Computed values

Formula & Symmetry & Case & Theory & Orientationally averaged κ$_{lat}$ at 300 K from r2SCAN [W/m-K] & Smallest principal value of the lattice thermal conductivity tensor at 300 K from the Boltzmann transport equation with r²SCAN [W/m-K] & κ$_L$,max/κ$_L$,min at 300 K (r2SCAN, BTE) & r2SCAN BTE mode-averaged phonon linewidth normalized by frequency at 300 K [%] & Relative coherence contribution to the lattice thermal conductivity at 300 K (BTE, r2SCAN) [%] \\
\hline
Ga3 In1 O9 Y2 & P6$_3$cm & temperature: 300 & Boltzmann equation in r2SCAN & 10.5 & 9.28 & 1.40 & 2.64 & 6.75 \\